DFT results

AgGdGe (P-62m)
functional: SevenNet-0 (machine-learned potential)
volume of the unit cell: 193.9 Å³
number of formula units Z: 3